DFT results

Sn₂CuRh₂ in Pmma, orthorhombic; r²SCAN; energy above hull: 31 meV/atom; cohesive energy: 4.62 eV/atom; states at Fermi level: 0.44 per eV per atom; unenhanced Sommerfeld coefficient: 5.25 mJ/(mol K²); density: 9.82 g/cm³; formation energy with spin-orbit coupling: -0.355 eV/atom
Nb2CS2 in R-3m; PBEsol+DMFT; electronic heat capacity coefficient γ: 3.775 mJ/(mol K²)